Simulation summary

Crystal  Symmetry  System  Theory  Average electron effective mass [m_e]
monoclinic Bi2Sb4SeTe8  C2/m, #12  2D form, 1 layer  HSE06+D3(BJ)  0.11
CuScSnSe3  P21/m  -  DFT-r2SCAN  0.59
tetragonal Cu2ZnHfS4 (copper zinc hafnium sulfide)  P-42m, #111  -  DFT-r2SCAN  0.55
hexagonal ZrSiC2  P6_3mc, #186  -  DFT (LDA)  0.47